monoclinic Rb2PbTh2Te6 (rubidium lead thorium telluride) [C2/m] was studied in r2SCAN+rVV10, where its minimum Th–Te interatomic distance equals 3.13 Å, its minimum Pb–Te interatomic distance equals 3.26 Å and its minimum Rb–Te interatomic distance equals 3.64 Å.

Within r2SCAN, tetragonal SrMo2Ge2C [P4/mmm] is found to have a minimum Mo–C interatomic distance of 2.11 Å, a shortest Ge–Ge bond length of 2.59 Å and a minimum Sr–C interatomic distance of 2.90 Å.

tetragonal LaY2AlC (lanthanum yttrium aluminum carbide) [P4/mmm] was studied in r2SCAN, where its minimum Y–C interatomic distance equals 2.47 Å, its minimum La–C interatomic distance equals 2.58 Å and its minimum La–Al interatomic distance equals 3.49 Å.

Within r2SCAN, KBH4 [R-3m] is found to have a minimum B–H interatomic distance of 1.22 Å and a minimum K–H interatomic distance of 2.74 Å.

monoclinic Ba2(O2)F2 [C2/m] was studied in r2SCAN, where its shortest O–O bond length equals 1.49 Å and its minimum Ba–F interatomic distance equals 2.68 Å.

Within r2SCAN+U+rVV10, Ni3Ge2O5(OH)4 [P31m] is found to have a minimum O–H interatomic distance of 0.96 Å, a minimum Ge–O interatomic distance of 1.72 Å and a minimum Ni–O interatomic distance of 2.03 Å.

monoclinic K2GeO2S [C2/m] was studied in r2SCAN, where its minimum Ge–O interatomic distance equals 1.71 Å, its minimum Ge–S interatomic distance equals 2.15 Å and its minimum K–O interatomic distance equals 2.70 Å.

orthorhombic Co-Ni-Pt compound Co2NiPt3 [Cmmm] was studied in r2SCAN, where its minimum Ni–Pt interatomic distance equals 2.63 Å and its minimum Co–Pt interatomic distance equals 2.64 Å.